Q: What does r2SCAN with hybrid band edges give for amorphous Ta$_{0.9}$Al$_{0.1}$O$_{2.4}$ in contact with 4H-SiC (remark: a learned potential made the glass; this method failed a lab check: barrier for electrons)?
A: The ΔE$_{c}$ (insulator relative to the semiconductor) is 0.238 eV.

Q: What does HSE06 + SOC give for holes in TaCuRb$_{2}$S$_{4}$ (space group Fddd, No. 70)?
A: The (S²σ/τ)_max at T = 300 K is 19 ×10¹⁰ W/(m K² s), the (S²σ/τ)_max at T = 600 K is 34 ×10¹⁰ W/(m K² s) and the (S²σ/τ)_max at T = 900 K is 42 ×10¹⁰ W/(m K² s).

Task: estimate the r2SCAN+U and HSE06 result for Sr2V3O9 (space group Cc).
Answer: electronic part of the relative permittivity (ε$_{el}$) 3.86, ionic permittivity 9.54, index of refraction (n) 1.96, optical birefringence 0.043, below-bandgap Fresnel reflectance 0.106 and electronic contribution to the polarizability 21.6 Å³ per formula unit

Q: What does HSE06+BSE give for Sc$_{3}$YO$_{6}$ (space group R$\bar{3}$, No. 148)?
A: The electron–hole binding energy of the lowest direct excitonic state is 0.706 eV, the E$_{opt}$ (first bright exciton) is 5.227 eV and the refractive index at λ = 589 nm from the Bethe–Salpeter equation is 2.099.

Task: estimate the r²SCAN result for ZnMg$_{3}$O$_{4}$ (space group Pm$\bar{3}$m, No. 221).
Answer: ΔE$_{hull}$ 22 meV/atom, cohesive energy 4.86 eV/atom and mass density 4.46 g/cc

Q: What does r2SCAN+rVV10 give for BiPd$_{6}$Ba$_{2}$Te (space group C2/m, No. 12)?
A: The average QTAIM atomic volume of Ba is 27.1 Å^3, the average QTAIM atomic volume of Pd is 22.0 Å^3, the average QTAIM atomic volume of Bi is 27.6 Å^3 and the average QTAIM atomic volume of Te is 26.7 Å^3.

Task: estimate the r2SCAN+rVV10 result for Pmn21 Ag3AsS4(010) on F-43m AlP(111)A.
Answer: work of separation per unit area 1.15 J/m2, smallest cross-interface atomic separation 2.32 angstrom and interfacial dipole energy 0.62 eV

Task: estimate the r²SCAN result for ScY$_{7}$O$_{12}$ (space group C2/c, No. 15).
Answer: ΔE$_{hull}$ 14 meV/atom, cohesive energy 7.21 eV/atom and mass density 4.91 g/cc

Q: What does r²SCAN give for ReLi$_{2}$F$_{6}$ (space group P4$_{2}$/mnm, No. 136)?
A: The calculated direct band gap is 2.53 eV and the calculated E$_{g}$ (with SOC) is 2.30 eV.

Task: estimate the GGA-PBEsol result for Zn$_{2}$Cd$_{2}$MgS$_{5}$ (space group Imm2, No. 44) (biaxially strained by +0.5% in the (001) plane).
Answer: lowest zone-centre optic mode frequency (negative when imaginary) 43.62 cm^-1

Task: estimate the r2SCAN+U result for Na2FeO4 (space group Cmcm).
Answer: ΔE$_{hull}$ 127 meV/atom and mass density 2.94 g/cc

Task: estimate the HSE result for a v$_{\mathrm{In}}$ center in InCdPSe (space group R3m, No. 160).
Answer: (+3/+1) charge transition level above the VBM 0.51 eV, (+3/+1) charge transition level below the CBM 0.85 eV, (-2/-3) charge transition level above the VBM 1.31 eV and (-2/-3) charge transition level below the CBM 0.05 eV

Q: What does r²SCAN give for CuTc$_{2}$U (space group P4/mmm, No. 123)?
A: The real part of the relative permittivity at 633 nm is -3.5 and the absorptive part ε$_{2}$ of the complex permittivity for 633 nm light is 35.

Q: What does r²SCAN give for delta-Ni$_{3}$Nb?
A: The elastic stiffness C44 is 89.2 GPa, the elastic stiffness C55 is 68.4 GPa and the elastic stiffness C66 is 55.6 GPa.

Q: What does r²SCAN give for Ca2HfTiP4 (space group P2/m)?
A: The ε″ (interband, 3 eV) is 9.0 and the ε″ (interband, 5 eV) is 10.

Task: estimate the r2SCAN+rVV10 result for non-crystalline Si$_{0.42}$Nb$_{0.32}$Ge$_{0.26}$O$_{2.16}$ (remark: a learned potential made the glass; the cells have voids).
Answer: high-frequency dielectric constant 2.86 and total static dielectric constant 7.63

Q: What does r2SCAN + SOC give for electrons in Sc2WO6 (space group P42/mnm)?
A: The thermopower at 300 K for a doping level of 1e+18 cm⁻³ is -663 μV/K, the thermopower at 300 K for a doping level of 1e+19 cm⁻³ is -465 μV/K, the thermopower at 300 K for a doping level of 1e+20 cm⁻³ is -269 μV/K and the thermopower at 300 K for a doping level of 1e+21 cm⁻³ is -89 μV/K.

Task: estimate the r²SCAN result for Ga$_{2}$Pd$_{5}$Y (space group I4/mmm, No. 139).
Answer: ε″ (interband, 3 eV) 18 and ε″ (interband, 5 eV) 8.1

Q: What does GGA-PBEsol give for Al$_{5}$InAs$_{4}$P$_{2}$ (space group P3m1, No. 156)?
A: The incompressibility is 73 GPa.

Q: What does HSE give for the (110) melilite-type CuBa$_{2}$Ge$_{2}$O$_{7}$ surface (terminated by Ba over 2 O, from the bulk band edges)?
A: The surface IP is 5.4 eV.

Task: estimate the r2SCAN+U+rVV10 result for Re$_{2}$CoO$_{8}$ (space group P$\bar{3}$m1, No. 164).
Answer: Weiss constant θ 15 K

Task: estimate the HISS result for Hg3Zn5S6Se2 (space group P3m1).
Answer: calculated largest energy gap near the Fermi level 1.020 eV and calculated highest occupied to lowest unoccupied eigenvalue gap 1.020 eV

Q: What does r²SCAN give for GaMoTi$_{6}$ (space group P$\bar{6}$m2, No. 187)?
A: The width of the photon-energy range with hyperbolic dispersion is 0.00 eV and the mean ε2 over 800–2500 nm (interband only, no Drude term) is 54.

Task: estimate the DD-RSH-CAM result for a Zr$_{\mathrm{Tb}}$ center in TbLiSe$_{2}$ (space group R$\bar{3}$m, No. 166) (remark: further charges may be stable; 4f levels left out).
Answer: (+1/0) charge transition level above the VBM 2.28 eV and (+1/0) charge transition level below the CBM 0.38 eV

Q: What does r²SCAN give for RuNb$_{5}$CN$_{5}$ (space group P3m1, No. 156)?
A: The density of states within about 0.4 eV of the Fermi energy is 0.526 states/eV per atom.

Task: estimate the r²SCAN result for the (103) Zn$_{3}$Pd$_{2}$Ni surface (space group P4/mmm, No. 123) (terminated by Zn3Pd2Ni over Zn3Pd2Ni).
Answer: azimuthally averaged tensile surface stress 2.4 N/m

Q: What does r²SCAN give for lutetium titanate (Lu$_{2}$Ti$_{2}$O$_{7}$) (space group C2/m, No. 12)?
A: The rms displacement of Lu along the a axis at 298 K is 0.070 angstrom, the RMS atomic displacement (Lu, b axis, 298 K) is 0.077 angstrom, the Lu c-axis RMS displacement at 298 K is 0.079 angstrom, the rms displacement of Ti along the a axis at 298 K is 0.081 angstrom, the RMS atomic displacement (Ti, b axis, 298 K) is 0.082 angstrom and the Ti c-axis RMS displacement at 298 K is 0.072 angstrom.

Task: estimate the LDA result for nickel monosilicide (NiSi) (space group Pmmn, No. 59).
Answer: density of states within about 0.2 eV of the Fermi energy 0.278 states/eV per atom and average Fermi velocity 5.911 10⁵ m/s

Task: estimate the r²SCAN result for Cu$_{2}$Sc$_{3}$ (space group P4/mbm, No. 127).
Answer: net magnetization 0.3 Bohr magnetons per atom

Q: What does r²SCAN give for AuSrBaGeSi$_{2}$ (space group Fmmm, No. 69)?
A: The density of states at the Fermi level with spin-orbit coupling is 0.13 per eV per atom.

Q: What does r²SCAN give for Pt$_{6}$Cu$_{5}$LiO$_{12}$ (space group P2/m, No. 10)?
A: The volume per atom is 12 A^3/atom.

Q: What does r2SCAN+rVV10 give for non-crystalline In$_{0.16}$Ge$_{0.19}$As$_{0.05}$Se$_{0.6}$ (remark: a learned potential made the glass; this method failed its lab check; its conductivities tend to be low)?
A: The Allen–Feldman thermal conductivity κ$_{AF}$ at T = 100 K is 0.156 W/m·K, the Allen–Feldman thermal conductivity κ$_{AF}$ at T = 150 K is 0.168 W/m·K, the Allen–Feldman thermal conductivity κ$_{AF}$ at T = 200 K is 0.173 W/m·K, the Allen–Feldman thermal conductivity κ$_{AF}$ at T = 250 K is 0.175 W/m·K, the Allen–Feldman thermal conductivity κ$_{AF}$ at T = 400 K is 0.178 W/m·K and the Allen–Feldman thermal conductivity κ$_{AF}$ at T = 500 K is 0.179 W/m·K.